Calculated properties

Compound  Symmetry  Method  Remark  Result
alpha-SnO  P4/nmm, no. 129  rev-vdW-DF2  -  conventional cell volume 71.67 Å³; number of formula units Z 2; volume per atom 17.92 Å³
trigonal Nb4N3  P-31m, no. 162  r²SCAN  -  cell volume V 254.9 Å³; number of atoms in the cell 21; volume per atom 12.14 Å³
Ta2VCo3  P63/mmc  r²SCAN  -  conventional cell volume 155.4 Å³; number of atoms in the cell 12
hexagonal-diamond Ge  -  rSCAN  -  unit cell volume 91.92 Å³; number of atoms in the cell 4
cubic LaAlO3  -  SevenNet-0+D3(BJ) (machine-learned potential)  -  unit cell volume (Z = 1) 54.18 Å³
orthorhombic In2Al2N3P  Pmm2, no. 25  LDA  -  unit cell volume 116.3 Å³; number of atoms in the cell 8; volume per atom 14.54 Å³
triclinic WAl2As4  P1, no. 1  r²SCAN+rVV10  -  unit cell volume 282.9 Å³; number of atoms in the cell 14
tetragonal Li2Bi2O2SSe  P4mm, no. 99  rVV10  -  volume of the unit cell 141.5 Å³; number of atoms in the cell 8
cubic Li  Im-3m, no. 229  revPBE  -  cell volume 41.60 Å³; number of atoms in the cell 2; volume per atom 20.80 Å³
trigonal IrPd3  P-3m1, no. 164  LDA  -  unit cell volume 56.56 Å³; number of atoms in the cell 4
triclinic NiMn(OH)6  P1, no. 1  r²SCAN+U+rVV10  -  conventional cell volume (Z = 1) 108.2 Å³
LaAlN2  P3121  r²SCAN+rVV10  -  unit cell volume (12 atoms) 174.2 Å³; volume per atom 14.52 Å³
zinc-blende GaBi  -  r²SCAN  -  unit cell volume (Z = 4) 256.6 Å³; volume per atom 32.07 Å³
tetragonal Ca2Cu3AuAl4  P-4m2, no. 115  r²SCAN  -  unit cell volume (Z = 1) 183.1 Å³; volume per atom 18.31 Å³
orthorhombic CuB3SeS3  Immm, no. 71  r²SCAN  -  volume of the conventional unit cell 472.0 Å³; number of formula units Z 4
InPbSb  R3m  PBEsol  -  unit cell volume (hexagonal axes, 18 atoms) 548.2 Å³
monoclinic BaAuFeF6  C2, no. 5  HSE06  doubtful: two programs disagree under PBEsol  cell volume V (18 atoms) 319.1 Å³
Cs2ZnGe4S10  I-4  HSE06  -  volume of the conventional unit cell 1055 Å³; number of atoms in the cell 34
CsCl-type ScCu  -  r²SCAN  -  conventional cell volume 33.90 Å³; number of formula units Z 1; volume per atom 16.95 Å³
cubic PuRh3  Pm-3m, no. 221  PET-OMat-S (machine-learned potential)  -  cell volume 65.61 Å³; number of atoms in the cell 4; volume per atom 16.40 Å³
SnF2  Fm-3m  LDA  -  volume of the unit cell 187.0 Å³; number of formula units Z 4
cubic K2WCl6  Fm-3m, no. 225  PBEsol  -  unit cell volume (Z = 4) 907.5 Å³; volume per atom 25.21 Å³
monoclinic Na4Mg4RhBi3  C2/m, no. 12  r²SCAN  -  unit cell volume 1297 Å³; number of formula units Z 4
rhombohedral Lu2Ni14As3  R3m, no. 160  r²SCAN  -  conventional cell volume (hexagonal axes, 57 atoms) 705.7 Å³
monoclinic Au8In2Sb  C2/m, no. 12  r²SCAN  -  cell volume (Z = 2) 441.1 Å³
hexagonal ScFeC2  P63/mmc, no. 194  r²SCAN  -  unit-cell volume 83.36 Å³; number of atoms in the cell 8
orthorhombic Ag2GeSTe2  Cmc21, no. 36  PBEsol  -  unit-cell volume 647.1 Å³; number of atoms in the cell 24; volume per atom 26.96 Å³
HgAl2Te4  I-4  MACE-MPA-0 (machine-learned potential)  -  volume of the unit cell (Z = 2) 477.7 Å³
monoclinic KNaH2Te2  Pm, no. 6  MACE-MPA-0 (machine-learned potential)  -  cell volume V (6 atoms) 172.3 Å³
YNi2Ge2  Fmmm  PBEsol  -  unit cell volume (Z = 4) 312.4 Å³
monoclinic Li2AgBr3  C2/m, no. 12  MACE-MPA-0 (machine-learned potential)  -  unit-cell volume (Z = 4) 545.7 Å³
rhombohedral Y2Zn16In  R3m, no. 160  r²SCAN  -  unit cell volume (hexagonal axes, 57 atoms) 906.3 Å³; volume per atom 15.90 Å³